[PBE+U] rhombohedral CoLi2Na3F8 (R-3m, no. 166) (remark: another spin order may be lower): total spin moment = 4.00 μB per formula unit
[r2SCAN meta-GGA] La3Au8Al3 (C2/m): net moment per formula unit = 0.00 μB
[r2SCAN meta-GGA] tetragonal Pt7LuSr2P3 (I-4m2, no. 119): net magnetic moment = 0.00 μB per formula unit
[BEEF-vdW] rhombohedral Fe17Lu2 (R-3m, no. 166): magnetic moment = 33.70 μB per formula unit
[r2SCAN meta-GGA] monoclinic Ba2TlTeO6 (C2/m, no. 12): magnetic moment = 0.00 μB/formula unit
[r2SCAN meta-GGA] trigonal SnZn2As2 (P-3m1, no. 164): magnetic moment = 0.00 μB per formula unit
[r2SCAN meta-GGA] orthorhombic InRhMg3 (Cmcm, no. 63): magnetic moment = 0.00 μB/formula unit
[r2SCAN meta-GGA] monoclinic Cu2RbS3 (C2/m, no. 12): net magnetic moment = 0.00 μB per formula unit